{"compound": "CaSc2Ni9", "space_group": "R-3m", "method": "r²SCAN", "E_above_hull [meV atom⁻¹]": 0.0, "E_coh per atom [eV/atom]": 4.65, "N(EF) [per eV per atom]": 0.71, "band value of the electronic specific heat coefficient [mJ/(mol K²)]": 20.2, "ρ_calc [g/cm³]": 6.86}
{"compound": "lanthanum iridium germanide (La₂Ir₅Ge₄)", "space_group": "Fmmm", "method": "r²SCAN", "E_above_hull [meV atom⁻¹]": 71, "E_coh per atom [eV/atom]": 6.09, "N(EF) [per eV per atom]": 0.43, "band value of the electronic specific heat coefficient [mJ/(mol K²)]": 11.2, "ρ_calc [g/cm³]": 12.23, "energy of formation including the spin-orbit interaction [eV/atom]": -0.704}
{"compound": "RhPt3", "space_group": "P4/mmm", "method": "PBEsol+DMFT", "coefficient of the T-linear term in the electronic heat capacity [mJ/(mol K²)]": 21.972}
{"compound": "inverse perovskite Tb₃InN", "method": "r²SCAN", "CV,m at 50 K [J/(mol K)]": 50.0, "CV,m at 100 K [J/(mol K)]": 84.5, "CV,m at 200 K [J/(mol K)]": 107.5, "CV,m at 298 K [J/(mol K)]": 116.0, "CV,m at 600 K [J/(mol K)]": 122.5, "CV,m at 1000 K [J/(mol K)]": 124.0}
{"compound": "copper vanadium oxide (CuV₃O₈)", "space_group": "Cm", "method": "r²SCAN", "E_above_hull [meV atom⁻¹]": 53, "E_coh per atom [eV/atom]": 5.59, "N(EF) [per eV per atom]": 0.36, "band value of the electronic specific heat coefficient [mJ/(mol K²)]": 10.2, "ρ_calc [g/cm³]": 3.86}
{"compound": "In12Sn3Bi", "space_group": "P4/mmm", "method": "r²SCAN", "E_coh per atom [eV/atom]": 2.50, "N(EF) [per eV per atom]": 0.45, "band value of the electronic specific heat coefficient [mJ/(mol K²)]": 17.0, "ρ_calc [g/cm³]": 7.42, "energy of formation including the spin-orbit interaction [eV/atom]": 0.057}
{"compound": "C₇H₆N₂S", "space_group": "P2₁/m", "method": "r²SCAN+rVV10", "CV,m at 50 K [J/(mol K)]": 34, "CV,m at 100 K [J/(mol K)]": 59, "CV,m at 200 K [J/(mol K)]": 101, "CV,m at 298 K [J/(mol K)]": 146, "CV,m at 600 K [J/(mol K)]": 248, "CV,m at 1000 K [J/(mol K)]": 314}
{"compound": "Zr8S3", "space_group": "C2/m", "method": "r²SCAN", "E_above_hull [meV atom⁻¹]": 12, "E_coh per atom [eV/atom]": 5.96, "N(EF) [per eV per atom]": 0.79, "band value of the electronic specific heat coefficient [mJ/(mol K²)]": 20.6, "ρ_calc [g/cm³]": 6.38}